r²SCAN+rVV10 gives amorphous Si61Ga39 oxide (remark: a learned potential made the glass; the cells have voids) a dens. of 2.98 g cm⁻³.
r²SCAN predicts that A15 W₃Si has a mass per unit volume of 16.22 g cm⁻³, an energy above the convex hull of competing phases of 64 meV/atom, a cohesive energy of 7.20 eV/atom and a DOS(E_F) of 0.38 per eV per atom. Experimentally, it has a density of 16.2 g/cm³ (X-ray).
r²SCAN gives Pr2PdGa7 in P-4m2 a mass per unit volume of 7.46 g cm⁻³, an energy above the convex hull of competing phases of 36 meV/atom and a DOS(E_F) of 0.34 per eV per atom.
r²SCAN predicts that TlMg₃Te₂₄O₅₂ in R3 (spin-paired calculation) has a mass per unit volume of 5.85 g cm⁻³ and a cohesive energy of 3.82 eV/atom.
r²SCAN predicts that HfNbCAl in P6₃mc has a mass per unit volume of 8.347 g cm⁻³, an avg. NN distance r_NN of 2.382 angstrom, an a-axis lattice constant of 3.169 angstrom, a length of lattice vector c of 14.20 angstrom and an average Al-site bond length (12 nearest neighbors) of 3.050 angstrom.
GGA-PBEsol gives ZrV3C4 in Pmmm a mass per unit volume of 6.218 g cm⁻³, an avg. NN distance r_NN of 2.079 angstrom, an a-axis lattice constant of 3.006 angstrom, a cell parameter along the b axis of 4.272 angstrom, a length of lattice vector c of 6.075 angstrom and an average V-site bond length (6 nearest neighbors) of 2.118 angstrom.
r²SCAN+U gives CsCuO₂ in Cmcm a mass per unit volume of 4.33 g cm⁻³ and an energy above the convex hull of competing phases of -30 meV/atom.
r²SCAN+U gives Ni₂P₅O₁₆ in P2/c a mass per unit volume of 2.98 g cm⁻³ and a bulk modulus of 45.2 GPa.
r²SCAN+rVV10 gives non-crystalline Al₀.₅₆Zr₀.₃₉Ta₀.₀₅O₁.₇₄ (remark: a learned potential made the glass) a dens. of 4.61 g cm⁻³.
r²SCAN+U gives ZnSc2CrO6 in Ibca a mass per unit volume of 4.58 g cm⁻³ and an energy above the convex hull of competing phases of 104 meV/atom.
r²SCAN+rVV10 predicts that GeTe in Cmcm (remark: elastically unstable) has a mass per unit volume of 6.02 g cm⁻³. In experiments on GeTe (R3m), the density is 6.14 g/cm³.
optB86b-vdW predicts that ScAl₁₆Sb₁₅O₄₈ in R3 has a mass per unit volume of 4.57 g cm⁻³ and an energy above the convex hull of competing phases of 42 meV/atom.